DFT results

Na<sub>3</sub>Li<sub>2</sub>RuO<sub>6</sub> (C2/m); DFT-r2SCAN; formation energy from the elements -1.55 eV atom⁻¹
Ba<sub>3</sub>Ga<sub>4</sub>Ge<sub>4</sub> (C2/m); DFT-r2SCAN; 450 nm reflectance 47 %; 550 nm reflectance 47 %; 633 nm reflectance 47 %; 650 nm reflectance 47 %
Ba<sub>2</sub>SiS<sub>4</sub> (P2<sub>1</sub>/m), absolute temperature 600 K; r2SCAN+rVV10; frequency below which phonons contribute 50% of κ<sub>L</sub> in 100 nm grains 37 cm⁻¹; frequency below which phonons contribute 90% of κ<sub>L</sub> in 100 nm grains 159 cm⁻¹
Ba<sub>2</sub>Cd<sub>2</sub>As<sub>3</sub> (C2/m); r2SCAN+rVV10; upper limit of the phonon spectrum 234 cm⁻¹; mean phonon frequency 111 cm⁻¹; Debye characteristic temperature from the first moment of the phonon spectrum 213 K; widest phononic band gap 37 cm⁻¹; zero-point vibrational energy (ZPVE) 20.7 meV/atom; c<sub>v</sub> at 298 K 0.234 J/(g K)
LaTiAsO (P4/nmm); DFT-r2SCAN; imaginary part of the dielectric constant due to interband transitions at 3 eV 7.3; imaginary part of the dielectric constant due to interband transitions at 5 eV 6.0
tetragonal SrSnO<sub>3</sub> (I4/mcm), XPS Sn 3d5/2 signal; DFT-HSE06; BE relative to the VBM 480.78 eV
VTl<sub>2</sub>F<sub>4</sub> (I4/mmm), biaxially strained by +1.6% in the (001) plane; rMS-RPBEl; DOS near E<sub>F</sub> (about ±0.2 eV) 0.239 states/eV per atom; near-E<sub>F</sub> spin polarization 92.86 %; maximum local spin moment 2.649 μB
SrTa<sub>2</sub>N<sub>4</sub> (Cmcm); HSE06 + SOC; thermoelectric power of the undoped crystal parallel to the a axis at 600 K -700 uV/K; thermoelectric power of the undoped crystal parallel to the a axis at 900 K -485 uV/K; undoped b-axis Seebeck coefficient at 600 K -638 uV/K; undoped b-axis Seebeck coefficient at 900 K -453 uV/K
RhSnBi (F-43m); DFT-r2SCAN; density of states at the Fermi level with spin-orbit coupling 0.45 per eV per atom
Ti<sub>4</sub>Nb<sub>2</sub>In (C2/m); DFT-r2SCAN; ρ 6.41 g/cc
RhV<sub>3</sub>Te<sub>8</sub> (C2/m); r2SCAN+rVV10; net magnetic moment μ 0.00 Bohr magnetons per atom
K<sub>6</sub>AsBi (P-6m2); SCAN+rVV10 (remark: doubtful); hole effective mass (harmonic mean over directions) 1.679 m₀
RhAuZn<sub>4</sub> (Immm); DFT-r2SCAN; imaginary part of the dielectric constant due to interband transitions at 0.5 eV 61; imaginary part of the dielectric constant due to interband transitions at 0.75 eV 59; imaginary part of the dielectric constant due to interband transitions at 1 eV 38; imaginary part of the dielectric constant due to interband transitions at 1.25 eV 28; imaginary part of the dielectric constant due to interband transitions at 1.5 eV 16; imaginary part of the dielectric constant due to interband transitions at 2 eV 9.7
Cu3Au-type MnNi<sub>3</sub>, biaxially strained by +0.8% in the (001) plane; DFT-r2SCAN; min. optical phonon freq. at Γ (imag. as negative) 209.8 cm⁻¹
RbBeScTe3 (Cmcm); r2SCAN+rVV10; m<sub>e</sub>* 0.67 m₀
Nb<sub>2</sub>CrMn (Fm-3m); MACE-MPA-0 (machine-learned potential); min. optical phonon freq. at Γ (imag. as negative) 215.7 cm⁻¹
Ba<sub>4</sub>TiSb<sub>4</sub> (P4<sub>2</sub>/nmc), point defect Sn<sub>Sb</sub>; r2SCAN+rVV10 with HSE06 band edges; zero-phonon transition energy for hole capture by the q = -1 defect 0.65 eV; Franck-Condon shift d<sub>FC</sub> for capture of a hole by a center of charge -1 0.18 eV; average phonon energy ⟨ħω⟩ for hole trapping at a defect of charge -1 20 meV; lower bound to the Huang-Rhys S factor for hole capture at a centre in charge state -1 8.8; ΔE<sub>b</sub> (classical, nonradiative hole capture, q = -1) 0.31 eV; PL band maximum ħω_max for radiative capture of a VBM hole in charge state -1 0.47 eV
ClO<sub>3</sub>F (R3m); DFT-HSE06; theoretical E<sub>gap</sub> 6.76 eV
MnZnFe<sub>4</sub>O<sub>8</sub> (F-43m), point defect Vac<sub>Fe</sub>[0], 28-atom supercell; DFT-r2SCAN; DOS near E<sub>F</sub> (about ±0.4 eV) 0.242 states/eV per atom; near-E<sub>F</sub> spin polarization 92.08 %; total magnetic moment per cell 42 μB; maximum local spin moment 4.072 μB
Pb<sub>3</sub>SrO<sub>4</sub> (Pm-3m); DFT-r2SCAN; ρ 9.136 g/cc; average distance from each atom to its closest neighbor 2.600 Å; a 5.199 Å; mean bond length at the Pb site for 6-fold coordination 2.600 Å
half-Heusler LiMgBi (F-43m); DFT-HSE06; theoretical minimum vertical gap between the valence and conduction bands 1.12 eV; vs measured: band gap = 0.4 eV (antifluorite type)
ZnO (P6<sub>3</sub>mc), point defect Vac<sub>Zn</sub>, Wyckoff site 2b, x = 1/3, y = 2/3, z = 0.83; DFT-HSE06; transition level (2+/0) above E<sub>v</sub> 0.43 eV; transition level (2+/0) below E<sub>c</sub> 2.01 eV; acceptor level (0/-) above E<sub>v</sub> 0.64 eV; acceptor level (0/-) below E<sub>c</sub> 1.80 eV; double acceptor level (-/2-) above E<sub>v</sub> 1.32 eV; double acceptor level (-/2-) below E<sub>c</sub> 1.12 eV
RbBe<sub>2</sub>P<sub>3</sub>O<sub>10</sub> (C2/c), point defect Al<sub>Be</sub>; r2SCAN with HSE06 band edges; transition level (+/-) above E<sub>v</sub> 5.34 eV; transition level (+/-) below E<sub>c</sub> 2.26 eV
NaCeSiS<sub>4</sub> (P2<sub>1</sub>/m); DFT-r2SCAN; mean net atomic charge of Na from Bader analysis 0.90 e; mean net atomic charge of Ce from Bader analysis 1.92 e; mean net atomic charge of Si from Bader analysis 2.71 e; mean net atomic charge of S from Bader analysis -1.38 e